With r2SCAN+rVV10, we obtain for monoclinic AlCl3 (No. 12) (T = 300 K) an ω at 50% κ_ph accumulation (100 nm grains) of 78 cm⁻¹ and an ω at 90% κ_ph accumulation (100 nm grains) of 196 cm⁻¹.

With r2SCAN+rVV10, we obtain for R-3m Bi2Te2S(0001) on P63/mmc WSe2(0001) a work of separation (WoS) of 0.263 J/m2, a shortest distance across the interface of 3.60 Å and an interface dipole of 0.0334 eV.

Calculations on trigonal TiAt2 (No. 164) (T = 300 K) with r2SCAN+rVV10 yield a median heat-carrier speed in the most thermally conductive direction of 0.92 km/s and a median relaxation time τ of the heat carriers in the direction of maximum thermal conductivity of 18 ps.

Calculations on NiAs-type BaO (No. 194) (pressurized to 4 GPa) with hybrid DFT (HSE06) yield a cell length a of 3.715 Å, a c of 6.502 Å, a ρ of 6.551 g/cm3, an average nearest-neighbor distance ⟨d_NN⟩ of 2.691 Å, a smallest first-neighbour distance of barium of 2.691 Å and a largest Ba–ligand distance in the first coordination shell of 2.691 Å. Measurements on BaO (rock salt, Fm-3m) at ambient pressure find a density of 5.992 g/cm³ (298 K, X-ray density).

With DFT (r2SCAN), we obtain for orthorhombic Co2N (No. 58) an absorption cross section per unit volume of a small sphere in water from 400 to 700 nm of 15 μm²/μm³ and an absorption cross section per unit volume of a small sphere in water from 700 to 1350 nm of 3.5 μm²/μm³.

Calculations on tetragonal Sn (100)/cubic CoSi (110), fit 2 with r2SCAN+rVV10 yield a work of separation (WoS) of 1.47 J/m2, a shortest distance across the interface of 2.62 Å and a work function of Sn minus that of CoSi of -1.12 eV.

Calculations on monoclinic Ba2(C2O4)2·7H2O (No. 15) with r2SCAN+rVV10 yield a C46 of 1.3 GPa.

With Boltzmann equation in r2SCAN, with Mg's mass set to 65.4, we obtain for BiMgO3 (R3) (temperature: 300, mass of: Mg, mass: 65.4) a r2SCAN Boltzmann-transport lattice thermal conductivity κ_lat at room temperature, averaged over x, y and z, with the mass of one element artificially changed of 3.55 W m⁻¹ K⁻¹, a phonon thermal conductivity κ_ph in the highest-κ direction at room temperature, from the Boltzmann equation with r2SCAN and a modified mass for one element of 3.62 W m⁻¹ K⁻¹, a smallest principal component of the lattice thermal conductivity tensor at room temperature from the Boltzmann transport equation with r²SCAN and a modified mass for one element of 3.52 W m⁻¹ K⁻¹, a lattice thermal conductivity anisotropy κ_max/κ_min at room temperature with one element's mass changed (BTE, r2SCAN) of 1.03, an isotopically pure average lattice thermal conductivity at room temperature (r2SCAN, BTE, one element's mass changed) of 3.56 W m⁻¹ K⁻¹ and an average frequency-normalised phonon broadening at room temperature from Boltzmann transport in r2SCAN with a modified mass for one element of 3.40 %.

With r2SCAN with HSE06 band edges, we obtain for a S-on-F substitution in krieselite (Al2GeO4F2) (remark: further charges may be stable) a charge-state transition level (3+/2+) referenced to the VBM of 1.49 eV, a charge-state transition level (3+/2+) under the CBM of 4.97 eV, a charge-state transition level (2+/+) referenced to the VBM of 1.62 eV, a charge-state transition level (2+/+) under the CBM of 4.84 eV, a charge-state transition level (+/0) referenced to the VBM of 2.26 eV and a charge-state transition level (+/0) under the CBM of 4.21 eV.

Calculations on CoNi2 (Cmcm) with PBEsol+SOC yield a total magnetic moment per atom of 0.98 Bohr magnetons per atom.

With DFT (r2SCAN), we obtain for TiS (P-6m2) an imaginary dielectric function ε_2 (interband only) at 0.5 eV of 22, an imaginary dielectric function ε_2 (interband only) at 0.75 eV of 20, an imaginary dielectric function ε_2 (interband only) at 1 eV of 21, an imaginary dielectric function ε_2 (interband only) at 1.25 eV of 28, an imaginary dielectric function ε_2 (interband only) at 1.5 eV of 25 and an imaginary dielectric function ε_2 (interband only) at 2 eV of 17.

With GW (G0W0@r2SCAN), we obtain for hexagonal MnInO3 (No. 194) a calculated smallest direct gap of 1.64 eV, a calculated band gap including spin-orbit coupling of 1.42 eV, a quasiparticle renormalization factor Z at the VBM of 0.70 and a quasiparticle weight at the conduction band minimum of 0.72.

Calculations on orthorhombic V5Ru (No. 65) (-1.5% (100) biaxial strain) with PET-OMAD-S (machine-learned potential) yield a lowest zone-center optical phonon frequency (negative if imaginary) of 215.8 cm⁻¹.

With r2SCAN+rVV10 with HSE06 band edges, we obtain for a Ru-on-B substitution in h-BN a charge-state transition level (+/0) referenced to the VBM of 1.96 eV, a charge-state transition level (+/0) under the CBM of 3.56 eV, a charge-state transition level (0/-) referenced to the VBM of 3.19 eV and a charge-state transition level (0/-) under the CBM of 2.33 eV.

With r2SCAN with HSE06 band edges, we obtain for a Li-on-Sr substitution in rhombohedral SrNiF6 (No. 166) (optimal growth conditions for forming the defect) a midgap formation energy of 2.29 eV.

With PET-MAD-S 1.6+D3(BJ) (machine-learned potential), we obtain for triclinic PN2F5 (No. 1) a volume per atom of 15.3 Å³ per atom.